With PET-OMAD-S (machine-learned potential), we obtain for TiTaN2 (P321, #150) a bulk modulus B of 269 GPa.

With DFT-r2SCAN, we obtain for Ga2Cr3VC2 (P3m1, #156) an atomic volume of 11.5 Å³/atom.

With DFT-r2SCAN, we obtain for GaTa4SiC2 (P-6m2, #187) a shear modulus of 110 GPa, a Young's modulus of 283 GPa, a Poisson's ratio of 0.29, a D_calc of 12.6 g/cm3, a bulk modulus B of 218 GPa and a universal anisotropy index (5G_V/GR + KV/KR − 6) of 1.2.

With PET-OMat-S (machine-learned potential), we obtain for In4Mn8TiTa3 (Pm-3m, #221) a softest optical mode frequency at q = 0 (negative if unstable) of 84.54 cm^-1.

With DFT-r2SCAN, we obtain for CaGe4O9 (C2) a C44 of 61.6 GPa, a C55 of 73.0 GPa, a C66 of 39.4 GPa, a C15 of -10.4 GPa, a C25 of -14.4 GPa and a C35 of -22.6 GPa.

With r2SCAN+rVV10, we obtain for NbAg3Te4 (P-43m, #215) (300 K) a wavenumber below which vibrational modes carry 50% of the heat current of 17 cm^-1 and a wavenumber below which vibrational modes carry 90% of the heat current of 45 cm^-1.

Calculations on orthorhombic In4Se3(010) on top of cubic InP(110) with r2SCAN+rVV10 with HSE06 band edges yield a VBO (In4Se3 − InP) of 0.51 eV and a CBO (In4Se3 − InP) of -0.25 eV.

Calculations on monoclinic strontium metaniobate with DFT-r2SCAN yield a C46 of -5.4 GPa.

With DFT-PBEsol, we obtain for CaAgRhH6 (F-43m) (+0.75% uniaxial strain along [001]) a softest optical mode frequency at q = 0 (negative if unstable) of -140.5 cm^-1, an average high-frequency dielectric constant of 5.943, an orientationally averaged refractive index in the long-wavelength limit of 2.438 and a refractive index difference ne − no of 0.005.

With r2SCAN+U, we obtain for Fe2PaVO8 (I-4m2) a ΔEf of -2.24 eV atom⁻¹.

With RPA+ on HSE06's orbitals, we obtain for diffusion of interstitial P in magnesia (q = +3) (remark: this method missed its lab check) an activation energy for 3D migration of 1.97 eV.

With r2SCAN+rVV10, we obtain for a random alloy of Pb0.733Rh0.267Se (Fm-3m) (remark: The cell didn't keep the structure that is given, since its atoms moved up to 1.4 Å from their sites and it was strained by 7%, so its values are those of a distorted form) a site-averaged size of the atomic-sphere spin moment on rhodium of 0.15 μB.

Calculations on In2SiSeS2 (C2/m, #12) with r2SCAN+rVV10 yield a conduction-band effective mass of 0.55 m_e.

Calculations on Cr3KF9 (Amm2, #38) with r2SCAN+U yield a number of 3p electrons per potassium atom in filled states of 6.0, a mean energy of the filled potassium 3p states measured from the Fermi level of -15.37 eV, a number of 3d electrons per chromium atom in filled states of 3.9, a mean energy of the filled chromium 3d states measured from the Fermi level of -4.34 eV, a number of 2p electrons per fluorine atom in filled states of 5.7 and a mean energy of the filled fluorine 2p states measured from the Fermi level of -7.00 eV.

With G0W0@r2SCAN, we obtain for Mg2CaF6 (P4_2/mnm, #136) a theoretical smallest direct gap from G0W0 with spin-orbit coupling of 11.99 eV and a lowest direct bandgap relative to the fundamental bandgap (one-shot GW with spin-orbit interaction) of 0.00 eV.

Calculations on Nb2ScYGe2 (P4mm, #99) with DFT-r2SCAN yield a bulk modulus B of 112 GPa.

With r2SCAN+rVV10, we obtain for C24H16CoN10Se2 (P-1, #2) a μ_0M_s of 0.060 T.

Calculations on V2S (P4/nmm) with r2SCAN+rVV10 yield a number of 3d electrons per vanadium atom in filled states of 4.0, a mean energy of the filled vanadium 3d states measured from the Fermi level of -2.01 eV, a number of 3p electrons per sulfur atom in filled states of 4.5 and a mean energy of the filled sulfur 3p states measured from the Fermi level of -5.15 eV.

Calculations on SrMgGa3 (I-4m2) with SevenNet-0 (machine-learned potential) yield a softest optical mode frequency at q = 0 (negative if unstable) of 54.99 cm^-1.

Calculations on Mn2WGe (P4/mmm, #123) (+2.25% (001) biaxial strain) with PBEsol+DMFT yield a largest paramagnetic-state d-shell local moment at long times of 0.483 μB, a largest equal-time local magnetic moment of any d shell of 2.003 μB and a m*/m_band of 1.502.

Calculations on SrRbCO3F (P-6m2, #187) with DFT-r2SCAN yield a softest optical mode frequency at q = 0 (negative if unstable) of 90.25 cm^-1, an average high-frequency dielectric constant of 2.311, an orientationally averaged refractive index in the long-wavelength limit of 1.520 and a refractive index difference ne − no of -0.104.

Calculations on electron carriers in Ca5As4 (Cmce, #64) with HSE06 + spin-orbit coupling yield a 300 K Seebeck coefficient when doped to 1e+18 carriers per cubic centimeter of -698 μV/K, a 300 K Seebeck coefficient when doped to 1e+19 carriers per cubic centimeter of -500 μV/K, a 300 K Seebeck coefficient when doped to 1e+20 carriers per cubic centimeter of -305 μV/K and a 300 K Seebeck coefficient when doped to 1e+21 carriers per cubic centimeter of -115 μV/K.

With DFT-r2SCAN, we obtain for ZnAu3Mg4Sr2 (P-4m2, #115) an electronic density of states N(EF) with SO coupling of 0.49 per eV per atom.

With r2SCAN+rVV10, we obtain for C12H12IN3O (P-1) a ΔEf of -0.07 eV atom⁻¹.